Sr₈AsP₃I₄ (R-3m) was studied in r²SCAN+rVV10, where its nearest neighbours (Sr–P) equals 3.02 Å, its nearest neighbours (Sr–As) equals 3.05 Å and its nearest neighbours (Sr–I) equals 3.50 Å.
Within DFT (r2SCAN), Al₃Au₄Sr₂Ge (P-4m2) is found to have a nearest neighbours (Au–Al) of 2.57 Å, a nearest neighbours (Au–Ge) of 2.65 Å and a nearest neighbours (Sr–Au) of 3.40 Å.
Mn₅NaCl₁₂ (C2/m) was studied in r²SCAN+U+rVV10, where its nearest neighbours (Mn–Cl) equals 2.42 Å and its nearest neighbours (Na–Cl) equals 2.70 Å.
Within DFT (r2SCAN), SnMnNb₆ (Pm-3) is found to have a nearest neighbours (Nb–Nb) of 2.53 Å, a nearest neighbours (Nb–Mn) of 2.91 Å and a nearest neighbours (Nb–Sn) of 2.95 Å.
In₄IrY (Cmcm) was studied in DFT (r2SCAN), where its nearest neighbours (Ir–In) equals 2.70 Å, its nearest neighbours (In–In) equals 3.02 Å and its nearest neighbours (Y–Ir) equals 3.14 Å.
Within r²SCAN+U, NaCaVF6 (P42nm) is found to have a nearest neighbours (V–F) of 1.93 Å, a nearest neighbours (Ca–F) of 2.22 Å and a nearest neighbours (Na–F) of 2.24 Å.
Zn₅Cu₇ (Cm) was studied in DFT (r2SCAN), where its nearest neighbours (Cu–Zn) equals 2.51 Å and its nearest neighbours (Cu–Cu) equals 2.52 Å.
Within r²SCAN+rVV10, InAl3Te4 (P63mc) is found to have a nearest neighbours (Al–Al) of 2.56 Å, a nearest neighbours (In–Al) of 2.65 Å, a nearest neighbours (Al–Te) of 2.69 Å and a nearest neighbours (In–Te) of 2.81 Å.
Within DFT (r2SCAN), FeSi₄As₄ (P1) is found to have a nearest neighbours (Fe–Si) of 2.24 Å and a nearest neighbours (Si–As) of 2.32 Å.
Cu₄PtSc (F-43m) was studied in DFT (r2SCAN), where its nearest neighbours (Cu–Cu) equals 2.41 Å, its nearest neighbours (Pt–Cu) equals 2.83 Å and its nearest neighbours (Sc–Cu) equals 2.84 Å.
Within DFT (r2SCAN), LaPdScSe3 (P21/m) is found to have a nearest neighbours (Pd–Se) of 2.52 Å, a nearest neighbours (Sc–Se) of 2.67 Å and a nearest neighbours (La–Se) of 3.02 Å.
USrLi₂Te₄ (P2/m) was studied in r²SCAN+rVV10, where its nearest neighbours (Li–Te) equals 3.00 Å, its nearest neighbours (U–Te) equals 3.02 Å and its nearest neighbours (Sr–Te) equals 3.25 Å.